Calculations on Ca2Mg2As2O (I4/mmm) with DFT (r2SCAN) yield a mean on-site force constant Φii of Ca of 88 N/m, a mean on-site force constant Φii of Mg of 106 N/m, a mean on-site force constant Φii of As of 104 N/m and a mean on-site force constant Φii of O of 133 N/m.

With DFT (r2SCAN), we obtain for lead zirconium titanium oxide (Pb3Zr2TiO9) (Cm, monoclinic) an energy above hull (E_hull) of 32 meV atom⁻¹, a crystal binding energy relative to isolated atoms of 5.98 eV/atom, a density of 7.80 g/cm3 and a formation energy per atom including spin-orbit coupling of -2.583 eV/atom.

Calculations on Sn2SrSb2As4 (P-3m1, trigonal) with DFT (r2SCAN) yield a mean atomic volume of 27.1 Å³/atom.

Calculations on Fe3Li2SbO8 (P63mc, hexagonal) with r2SCAN+U yield an iron electric field gradient (Vzz) of -6.75 ×10²¹ V/m², a Fe-site field-gradient asymmetry parameter of 0.25, an antimony electric field gradient (Vzz) of -1.57 ×10²¹ V/m², a Sb-site field-gradient asymmetry parameter of 0.38, a Sb quadrupolar coupling constant CQ (absolute value) of 20.6 MHz and a position of the highest-frequency peak in the antimony NQR spectrum of 6.01 MHz.

With hybrid DFT (HSE06), we obtain for V5La4Si4O22 (P-1, triclinic) a high-frequency dielectric constant of 4.65, an index of refraction (n) of 2.16, a double refraction of 0.335, a normal-incidence reflectance below the band gap of 0.134 and an electronic polarizability αe of 54.6 Å³ per formula unit.

With hybrid DFT (HSE06), we obtain for barium magnesium germanide (BaMg4Ge3) (P4/mmm, tetragonal) a calculated energy gap of 0.00 eV.

With PET-OMAD-S (machine-learned potential), we obtain for the (010) surface of K2CdSbH (P21/m) (9.6 Å film) a surface energy σ of 0.33 J/m^2.

Calculations on Ta2RuPt (Cmmm) (+1.6% uniaxial strain along [001], other dimensions held) with r2SCAN-L yield a calculated energy gap of 0.00 eV.

Calculations on thallium uranium zirconium sulfide (Tl3U3ZrS8) (R-3m, rhombohedral) with hybrid DFT (HSE06) yield a calculated bandgap Eg for a single spin orientation of 2.29 eV.

Calculations on ordered Mg0.75Cd0.25Te (P-4m2, tetragonal) (T = 300 K) with r2SCAN+rVV10 yield a Λ_median of heat-carrying phonons of 120 nm, a median speed of heat-carrying phonons of 1.8 km/s and a κ-weighted median phonon relaxation time of 72 ps.

With r2SCAN+U, we obtain for barium nickel fluoride (BaNiF5) (Immm, orthorhombic) an energy above hull (E_hull) of 31 meV atom⁻¹ and a density of 5.14 g/cm3.

With DFT (r2SCAN), we obtain for intermetallic Mn2FeZn (P4mm, tetragonal) (remark: metallic, and in good metals electrons carry most of the heat) a bulk modulus divided by modulus of rigidity of 1.41, a longitudinal acoustic velocity of 4.97 km/s, a vt of 3.00 km/s, an average speed of sound of 3.31 km/s, a θ_Debye of 414 K and an amorphous limit of the lattice thermal conductivity of 1.1 W/(m K).

With r2SCAN+rVV10, we obtain for LaSe (100) [Fm-3m] on Ta5N6 (0001) [P63/mcm] a work of separation (WoS) of 1.69 J/m^2, a shortest film–substrate distance of 2.53 Å and a Φ(LaSe) − Φ(Ta5N6) of -1.70 eV.

With DFT (r2SCAN), we obtain for C54 titanium digermanide (Fddd, orthorhombic) an Im ε_inter at ħω = 3 eV of 21 and an Im ε_inter at ħω = 5 eV of 16.

With r2SCAN+rVV10 with HSE06 band edges, we obtain for Sn(100) on La2SiO5(−101) (X1 oxyorthosilicate structure) an n-SBH of 2.86 eV.

Calculations on Cd2HgC3N6 (C2/m) with PET-OMat-S (machine-learned potential) yield a heat of formation of 0.14 eV/atom.

With DFT (r2SCAN), we obtain for intermetallic TiRuRhZn (P4mm, tetragonal) (remark: metallic, and in good metals electrons carry most of the heat) a bulk modulus divided by modulus of rigidity of 2.35, a longitudinal acoustic velocity of 5.91 km/s, a vt of 3.08 km/s, an average speed of sound of 3.44 km/s, a θ_Debye of 426 K and an amorphous limit of the lattice thermal conductivity of 1.2 W/(m K).

Calculations on indium sulfide (In11S16) (P-4m2, tetragonal) with r2SCAN+rVV10 yield a mean atomic volume of 23.5 Å³/atom.

Calculations on intermetallic Y5MgIn6 (Immm, orthorhombic) with DFT (r2SCAN) yield a nearest-neighbour Y–In distance of 3.16 Å and a nearest-neighbour Mg–In distance of 3.27 Å.

With DFT (r2SCAN), we obtain for lanthanum indium antimonide (La5In2Sb) (I4/mcm, tetragonal) a mean atomic volume of 32.8 Å³/atom.

Calculations on calcium manganese arsenide (CaMnAs2) (Fmm2, orthorhombic) with DFT (r2SCAN) yield a heat of formation of -0.90 eV/atom.

Calculations on MoSi2 (101) [I4/mmm]/LaAsTe (001) [Pnma] with r2SCAN+rVV10 with HSE06 band edges (remark: this method failed a lab check: a barrier's change between two metals on one substrate) yield an n-SBH of 0.0347 eV.

Calculations on lithium europium antimonide (LiEuSb) (Pnma, orthorhombic) with r2SCAN+rVV10 yield a magnetisation μ0M of 1.06 T and a degree of spin polarisation at the Fermi energy of 100 %.

With DFT (r2SCAN), we obtain for Cl interstitial at the NiGe/Ge interface with NiGe(212) ∥ Ge(001) (1.55 x 10^14 cm^-2) (remark: another sort of site lies lower; the Fermi level reaches a band edge; an idealized interface; this method failed its lab check) an n-type SBH modulation by the interfacial dopant, relative to the undoped contact of -0.11 eV.